First-principles data

When Li2HfWN4 (space group Pmn21) is calculated with DFT (r2SCAN), the density is 7.54 g cm⁻³ and the E_coh is 5.71 eV per atom.
When SrAlTaO5 (space group C2/c) is calculated with DFT (r2SCAN), the density is 5.87 g cm⁻³, the signed distance to the hull of all other phases (positive above) is 9 meV/atom and the E_coh is 6.76 eV per atom.
When thortveitite (scandium disilicate) is calculated with DFT (r2SCAN), the density is 3.39 g cm⁻³, the signed distance to the hull of all other phases (positive above) is -31 meV/atom and the E_coh is 6.83 eV per atom. As measured, Sc2Si2O7 (C2/m) has a density of 3.39 g/cm³.
We ran DFT (r2SCAN) on V3Fe5CuGe (space group R3m) and found that its density is 7.65 g cm⁻³, its signed distance to the hull of all other phases (positive above) is 173 meV/atom, its E_coh is 4.52 eV per atom and its electronic density of states at the Fermi level N(EF) is 0.78 per eV per atom.
When NaSi2As3 (space group Cc) is calculated with DFT (r2SCAN), the density is 3.62 g cm⁻³, the signed distance to the hull of all other phases (positive above) is 130 meV/atom and the E_coh is 3.32 eV per atom.
We ran DFT (r2SCAN) on amorphous Fe80B12Si8 (remark: a learned potential made the glass) and found that its density is 7.202 g cm⁻³, its mean coordination number ⟨r⟩ is 12.345, its average bond length is 2.513 angstrom and its formation energy is 0.001 eV per atom.
When CaBi2IrO8 (space group Cmmm) is calculated with DFT (r2SCAN), the density is 7.88 g cm⁻³.
When Co3Al3Si4 (space group Im-3m) is calculated with DFT (PBEsol), the density is 4.74 g cm⁻³, the signed distance to the hull of all other phases (positive above) is 1 meV/atom and the electronic density of states at the Fermi level N(EF) is 0.29 per eV per atom.